Simulation summary

Crystal & Space group & Functional & Highest polar LO phonon frequency [cm^-1] \\
\hline
spinel Co2SiO4 & - & r2SCAN+U and HSE06 & 947 \\
Y5AgSe8 & F-43m, #216 & r2SCAN and r2SCAN+rVV10 & 252 \\
Ba4CaMn2MoO12 & R3m, #160 & r2SCAN+U and HSE06 & 870 \\
Rb2NaMoF6 & Fm-3m, #225 & r2SCAN+U and HSE06 & 537 \\